Simulation summary

compound & symmetry & functional & result \\
\hline
Eu(CH3ON)2(HCO2)3 & C2 & r2SCAN meta-GGA & volume of the unit cell 515.0 Å³; number of atoms in the cell 50; volume per atom 10.30 Å³ \\
BiRh$_2$SbZr$_2$ & P$\bar{4}$m2, #115 & vdW-DF3-opt1 & volume of the unit cell (Z = 1) 126.9 Å³; volume per atom 21.15 Å³ \\
Pb3HgSn2S6 & C2/m & SevenNet-l3i5 (machine-learned potential) & volume of the unit cell (24 atoms) 659.8 Å³ \\
Mn3Zn2C & P4132 & DFT (PBE) & volume of the unit cell 267.1 Å³; number of formula units Z 4 \\
AgRbSe & F$\bar{4}$3m, #216 & r2SCAN meta-GGA & volume of the unit cell 375.7 Å³; number of formula units Z 4 \\
O$_6$Pb$_2$SnZr & Fm$\bar{3}$m, #225 & DFT-LDA & volume of the unit cell (40 atoms) 534.3 Å³ \\
N$_4$Sc$_4$Ti & I4/m, #87 & r2SCAN meta-GGA & volume of the unit cell 221.4 Å³; number of formula units Z 2; volume per atom 12.30 Å³ \\
Hf$_4$Sc$_3$Zr$_4$ & Immm, #71 & r2SCAN meta-GGA & volume of the unit cell (22 atoms) 510.9 Å³ \\
Cl$_6$Fr$_2$Se & Fm$\bar{3}$m, #225 & r²SCAN+rVV10 & volume of the unit cell 1112 Å³; number of atoms in the cell 36 \\
AgO$_2$Sr & C2/m, #12 & MACE-MPA-0 (machine-learned potential) & volume of the unit cell 257.6 Å³; number of formula units Z 4; volume per atom 16.10 Å³ \\
AlTa$_2$ & Fmmm, #69 & PET-MAD-S 1.6 (machine-learned potential) & volume of the unit cell (Z = 4) 205.0 Å³; volume per atom 17.08 Å³ \\
AlAs$_3$GaIn$_2$Sb & P1, #1 & HSE06 hybrid DFT & volume of the unit cell (8 atoms) 216.1 Å³ \\
CLaMo$_2$Si$_2$ & P4/mmm, #123 & r2SCAN meta-GGA & volume of the unit cell 98.39 Å³; number of atoms in the cell 6; volume per atom 16.40 Å³ \\
Ag$_5$GdMg$_4$ & P4/m, #83 & r2SCAN meta-GGA & volume of the unit cell 193.9 Å³; number of atoms in the cell 10; volume per atom 19.39 Å³ \\
MoO$_{12}$ReSr$_2$TcTl & C2/c, #15 & r2SCAN meta-GGA & volume of the unit cell 1125 Å³; number of atoms in the cell 72 \\
N$_4$TaTi$_2$Zr & I4/mmm, #139 & r2SCAN meta-GGA & volume of the unit cell (Z = 2) 167.8 Å³ \\
FeNbO$_4$ (iron(III) niobate) & C2/m, #12 & HSE06 hybrid DFT & volume of the unit cell 304.1 Å³; number of formula units Z 4; volume per atom 12.67 Å³ \\
Mo$_3$Pd & Pm$\bar{3}$n, #223 & DFT (PBEsol) & volume of the unit cell (8 atoms) 120.7 Å³ \\
Nb$_3$Ta$_4$ & P6/mmm, #191 & DFT (PBEsol) & volume of the unit cell 126.3 Å³; number of atoms in the cell 7 \\
Li$_2$N$_4$WZr & Pc, #7 & r2SCAN meta-GGA & volume of the unit cell 196.6 Å³; number of atoms in the cell 16; volume per atom 12.29 Å³ \\
wurtzite tin carbide & - & r2SCAN meta-GGA & volume of the unit cell (Z = 2) 64.20 Å³; volume per atom 16.05 Å³ \\
Cd$_3$CoO$_4$ & Pmmm, #47 & PET-OMat-S (machine-learned potential) & volume of the unit cell (Z = 1) 102.4 Å³ \\
Ag$_2$GaY$_4$Zn & R$\bar{3}$m, #166 & r2SCAN meta-GGA & volume of the unit cell (hexagonal axes) 561.8 Å³; number of atoms in the cell 24; volume per atom 23.41 Å³ \\
BaMgO$_6$WY & Cm, #8 & r2SCAN meta-GGA & volume of the unit cell (20 atoms) 266.1 Å³ \\